Formula; Symmetry; Theory; Result
VTa3N4O4; No. 8; r²SCAN; cell volume V (24 atoms) 313.7 Å³
Cd2Rb; No. 227; r²SCAN; cell volume V (24 atoms) 771.1 Å³
Cs3Li2UCl9; P-3m1; r2SCAN+U; "cell volume V (Z = 1) 451.1 Å³; volume per atom 30.07 Å³"
Al5CuRh2; No. 6; MACE-MPA-0 (machine-learned potential); "cell volume V 114.0 Å³; number of formula units Z 1; volume per atom 14.24 Å³"